Simulation summary

At the r2SCAN+U and HSE06 level, BaMgCo$_{2}$F$_{8}$ (#2) shows a strongest IR peak position of 418 cm^-1, an infrared intensity I$_{IR}$ of the strongest IR-active phonon of 557 km/mol, a total integrated IR intensity of 2852 km/mol and a highest LO frequency of the IR-active modes of 559 cm^-1.